Calculated properties

r2SCAN+rVV10 with HSE06 band edges predicts that rhombohedral NaInS2 (10-14) grown on orthorhombic CaTiO3 (010) has a VBO (NaInS2 relative to CaTiO3) of 1.21 eV and a CBO (NaInS2 relative to CaTiO3) of 0.0884 eV.

HSE06 hybrid DFT gives interstitial Ta in M-type LuTaO4 (C2/c) a (3+/5+) thermodynamic transition level above the valence band edge of 3.16 eV, a (3+/5+) thermodynamic transition level below the conduction band edge of 2.56 eV, a (2+/3+) thermodynamic transition level above the valence band edge of 3.59 eV, a (2+/3+) thermodynamic transition level below the conduction band edge of 2.13 eV, a (+/2+) thermodynamic transition level above the valence band edge of 3.63 eV and a (+/2+) thermodynamic transition level below the conduction band edge of 2.09 eV.

r2SCAN+rVV10 predicts that a Bi (0001)/ZrO2 (−111) (baddeleyite structure) stack (remark: this method failed a lab check: a work of adhesion's change between two substrates) has a work of separation (WoS) of 0.37 J/m², a min(W_sep, 2γ_metal) of 0.37 J/m² and a contact angle (CA) of 79 °.

r2SCAN meta-GGA gives Sc6Ni2N (P2_1/c, no. 14) an average Bader volume per Sc atom of 13.1 Å^3, an average Bader volume per Ni atom of 31.7 Å^3 and an average Bader volume per N atom of 14.4 Å^3.

r2SCAN meta-GGA predicts that neutral V_Y in YMoC2 (Pnma, no. 62) (yttrium-rich environment) has a ΔEf of 5.18 eV.

r2SCAN+rVV10 gives Ba3V2Se3S4 (P6_3, no. 173) an n-type DOS effective mass of 5.3 m_e, an effective conduction band density of states (300 K) of 3e+20 cm^-3, an energy offset of the next same-spin conduction band of 0.13 eV, a spin splitting between the conduction band edges of 0.29 eV, an effective hole mass of 1.8 m_e and a mdh* of 3.8 m_e.

r2SCAN meta-GGA predicts that Co0.64B0.26Ta0.1 metallic glass (remark: a learned potential made the glass) has a mass per unit volume of 9.694 g cm⁻³, a mean number of nearest neighbours of 12.0, a mean bond length ⟨d⟩ of 2.419 Å and a formation energy relative to the pure elements of -0.0517 eV atom⁻¹.

HSE06 hybrid DFT predicts that K4Sr12Sn7Bi12 (P-43n, no. 218) has a calculated min. direct gap of 0.80 eV.

r2SCAN+rVV10 predicts that NaPuTeSe (R3m, no. 160) has an energy above hull (E_hull) of 7 meV/atom, a cohesive energy of the solid of 4.07 eV atom⁻¹, a crystal density of 6.72 g cm⁻³ and a formation energy with SOC of -1.533 eV atom⁻¹.

r2SCAN meta-GGA gives the (103) surface of Mo9Zn7Al20 (Fmmm, no. 69) a γ_surf of 1.79 J/m².

r2SCAN with HSE06 band edges predicts that Zr_Sb in Sb2(SO4)3 (P2_1/c, no. 14) (Wyckoff 4e, x = 0.12, y = 0.2, z = 0.44) has a (0/+) thermodynamic transition level above the valence band edge of 4.16 eV, a (0/+) thermodynamic transition level below the conduction band edge of 1.42 eV, a (−/0) thermodynamic transition level above the valence band edge of 4.66 eV and a (−/0) thermodynamic transition level below the conduction band edge of 0.92 eV.

r2SCAN meta-GGA gives ZrTiFe2 (P4/mmm, no. 123) a mean Bader effective charge QB of Zr of 1.20 e, a mean Bader effective charge QB of Ti of 1.17 e and a mean Bader effective charge QB of Fe of -1.19 e.

r2SCAN meta-GGA predicts that Cu2NiGeS4 (C2, no. 5) has a mean Bader effective charge QB of Cu of 0.56 e, a mean Bader effective charge QB of Ni of 0.75 e, a mean Bader effective charge QB of Ge of 1.34 e and a mean Bader effective charge QB of S of -0.80 e.

r2SCAN meta-GGA gives Sr2PtP3 (Fmmm, no. 69) a calculated band gap with SOC of 0.00 eV.

HSE06 hybrid DFT gives Sn_In in a-O-In-Ga-Zn (14.3 at.% In, 14.3 at.% Ga and 14.3 at.% Zn, balance O) (site-averaged) (remark: this method failed its lab check; a learned potential made the glass; only 3 of 6 sites gave a value; often metastable) a (0/+) thermodynamic transition level above the valence band edge of 3.51 eV and a (0/+) thermodynamic transition level below the conduction band edge of -0.76 eV.

r2SCAN meta-GGA gives NbVO5 (Pnma, no. 62) a V–O nearest-neighbor distance of 1.69 Å and a Nb–O nearest-neighbor distance of 1.90 Å.